Simulation summary

formula  symmetry  method  result
Lu4Hf3O12  P-1  PBE0  volume of the unit cell (38 atoms) 479.9 Å³
Ba₂BiCoO₅  Ama2  r²SCAN+U  volume of the unit cell 1184 Å³; number of formula units Z 8
Ni31Si12  P321  RPBE  volume of the unit cell 485.9 Å³; number of atoms in the cell 43
Si7C  P-4m2  PET-OMAD-S (machine-learned potential)  volume of the unit cell (Z = 1) 137.9 Å³
CsLiSe₂Zn  I-4m2  r²SCAN+D3(BJ)  volume of the unit cell 252.7 Å³; number of formula units Z 2; volume per atom 25.27 Å³
LiO₂V  P6₃/mmc  r²SCAN  volume of the unit cell (8 atoms) 64.48 Å³
InNi₃  P6₃/mmc  PBEsol  volume of the unit cell (8 atoms) 100.0 Å³; volume per atom 12.50 Å³
BaGaKTe₅  I4/mcm  r²SCAN+rVV10  volume of the unit cell (Z = 4) 1084 Å³